According to r²SCAN+rVV10, MgCdBiSb3 (magnesium cadmium bismuth antimonide) in P1, triclinic has a unit cell volume (6 atoms) of 188.3 Å³.

At the PET-OMAD-S (machine-learned potential) level, intermetallic Sc2CuAg in P4/mmm, tetragonal shows a unit cell volume (4 atoms) of 72.00 Å³.

According to r2SCAN, intermetallic Ta5Nb4W in P4/mmm, tetragonal has a unit-cell volume of 177.8 Å³ and a number of formula units Z of 1.

According to r²SCAN+rVV10, wolframite-type magnesium molybdate has a unit-cell volume of 129.3 Å³ and a number of atoms in the cell of 12.

According to PBE+D3(BJ), Mo2S3Te in P3m1 has a cell volume V of 225.1 Å³ and a number of atoms in the cell of 12.

At the PBEsol level, Ga4AlBN4Bi2 in Cm shows a volume of the unit cell of 385.2 Å³, a number of formula units Z of 2 and a volume per atom of 16.05 Å³.

At the r²SCAN+D3(BJ)-ATM level, Ag2CdSiSSe3 in Cm shows a volume of the conventional unit cell of 390.9 Å³ and a number of formula units Z of 2.

At the PBEsol level, intermetallic PtFe2Pd in P4/mmm, tetragonal shows a cell volume V of 53.14 Å³ and a number of formula units Z of 1.

According to r²SCAN+rVV10, Bi5Se5S2 in C2/m, monoclinic has a cell volume of 673.2 Å³ and a number of atoms in the cell of 24.

At the r2SCAN level, Mg3MnO4 (magnesium manganese oxide) in Pm-3m, cubic shows a conventional cell volume of 77.88 Å³ and a number of formula units Z of 1.

According to LDA, Ru2CuPtO8 (ruthenium copper platinum oxide) in Immm, orthorhombic has a unit-cell volume (Z = 2) of 242.5 Å³ and a volume per atom of 10.11 Å³.

According to PET-OMat-S (machine-learned potential), Al2In3P3As2 in Cm, monoclinic has a unit cell volume of 501.1 Å³ and a number of formula units Z of 2.